Calculated properties

Sr₂PbO₄ in Pbam
functional: hybrid DFT (HSE06)
unit cell volume: 217.7 Å³
number of atoms in the cell: 14